Simulation summary

Task: estimate the DFT-r2SCAN result for PbFI in P4/nmm, no. 129.
Answer: wavenumber of the lowest-lying optical phonon at the Brillouin zone centre (negative if imaginary) 36.15 cm-1

Q: What does r2SCAN+U+rVV10 give for KMgCoCl<sub>6</sub> in P312, no. 149?
A: The EFG tensor eigenvalue V<sub>zz</sub> for Cl is 16.4 ×10²¹ V/m², the EFG asymmetry parameter η at the Cl site is 0.50, the unsigned quadrupole coupling constant (QCC) of Cl is 32.3 MHz and the highest NQR transition frequency for Cl is 16.8 MHz.

Q: What does DFT-r2SCAN give for KAg2VO4 in I-42m (at 2.5 GPa)?
A: The cell volume per atom is 14.6 Å³ per atom.

Task: estimate the DFT-HSE06 result for Fe<sub>3</sub>Ir<sub>4</sub>Ga in P4/mmm, no. 123.
Answer: DOS within ~0.2 eV of E<sub>F</sub> 0.232 states/eV per atom, spin polarisation of the electronic states near the Fermi level -47.44 % and maximum site-projected spin moment 3.705 μB

Q: What does DFT-r2SCAN give for Ni<sub>2</sub>PdAl<sub>2</sub> in P4/mbm, no. 127?
A: The EFG tensor eigenvalue V<sub>zz</sub> for Ni is 2.59 ×10²¹ V/m², the EFG asymmetry parameter η at the Ni site is 0.66, the unsigned quadrupole coupling constant (QCC) of Ni is 10.2 MHz, the highest NQR transition frequency for Ni is 5.43 MHz, the EFG tensor eigenvalue V<sub>zz</sub> for Al is -2.07 ×10²¹ V/m² and the EFG asymmetry parameter η at the Al site is 0.98.

Q: What does DFT-r2SCAN give for Hf<sub>2</sub>FeCo in Fm-3m, no. 225?
A: The real dielectric function ε<sub>1</sub>(633 nm) is 12 and the ε<sub>2</sub> at 633 nm is 17.

Task: estimate the r2SCAN+U result for rhodochrosite (MnCO3) in R-3c (at 600 K).
Answer: lattice thermal conductivity along the a axis within a single 100 nm grain 3.1 W/m-K, intragranular κ<sub>lat</sub> along the b axis (grain size 100 nm) 3.1 W/m-K and c-axis κ<sub>ph</sub> within one 100 nm crystallite 2.7 W/m-K

Task: estimate the r2SCAN+rVV10 result for TiNiGe in P-62m.
Answer: ΔH<sub>f</sub> -0.69 eV atom⁻¹